Compound; Symmetry; Functional; Sommerfeld coefficient γ [mJ/(mol K²)]
Cu3 Se4 Zr1; P4̄3m; PBEsol with the coupling to phonons; 21.59
I1 La2 S1; R3̄m; PBEsol with the coupling to phonons; 11.67
B2 La1 N2 Th1; Amm2; PBEsol with the coupling to phonons; 3.49
Tc2 Ti5 Zn1; P4/mmm; PBEsol with the coupling to phonons; 31.55
C1 N2 Nb1 Zr2; I4/mmm; PBEsol with the coupling to phonons; 6.76
Mo2NH; R-3m; PBEsol with the coupling to phonons; 6.94
Au1 Hg1 Ra2; Fm3̄m; PBEsol with the coupling to phonons; 16.72
In4 Na1 Pb3; P6̄m2; PBEsol with the coupling to phonons; 21.88
Pb4AsSe3; R-3m; PBEsol with the coupling to phonons; 16.68
Ta1 Tc2 Zr1; Fm3̄m; PBEsol with the coupling to phonons; 14.05
Al1 Lu3; Pm3̄m; PBEsol with the coupling to phonons; 10.06
Cd1 Ni3 Zn2; P4/mmm; PBEsol with the coupling to phonons; 5.05
Ag1 Na1 Pd1; Imma; PBEsol with the coupling to phonons; 2.80
Ge2 Y1; Cmcm; PBEsol with the coupling to phonons; 4.59
Al2 Ir1 Li3; P3̄m1; PBEsol with the coupling to phonons; 9.89
Al1 Cu2 Li3; P3̄m1; PBEsol with the coupling to phonons; 7.47